Formula; Symmetry; Functional; Volume of the conventional unit cell [Å³]; Number of formula units Z
cubic TlLiCs2Cl6; Fm-3m; r2SCAN+D4; 1122; 4
CuAu-ordered Ga2PAs; -; GFN1-xTB (tight binding); 92.71; 1